Computed values

hybrid DFT (HSE06) gives an As antisite on the Ga site in orthorhombic Ga2Al2As2O9 [No. 55] (remark: further charges may be stable) a transition level above valence band (+2/0) of 2.01 eV, a transition level below conduction band (+2/0) of 2.98 eV, a transition level above valence band (0/-1) of 4.17 eV, a transition level below conduction band (0/-1) of 0.83 eV, a transition level above valence band (-1/-4) of 4.42 eV and a transition level below conduction band (-1/-4) of 0.57 eV.
DFT (r2SCAN) predicts that an In-on-Ge substitution in O-Ge glass (33.3 at.% Ge, balance O) (site-averaged) (remark: the same calculation in HSE06 failed its lab check; a learned potential made the glass) has a transition level above valence band (0/-1) of 1.07 eV.
hybrid DFT (HSE06) gives the Sc vacancy in rhombohedral scandium carbodiimide [No. 167] a transition level above valence band (-1/-3) of 1.76 eV and a transition level below conduction band (-1/-3) of 2.91 eV.
r²SCAN with HSE06 band edges gives a Ga antisite on the N site in monoclinic ScGa7N8 [No. 8] (2a site at (0.69, 0, 0.0)) (remark: further charges may be stable) a transition level above valence band (+1/0) of 1.92 eV, a transition level below conduction band (+1/0) of 1.46 eV, a transition level above valence band (0/-1) of 2.59 eV and a transition level below conduction band (0/-1) of 0.79 eV.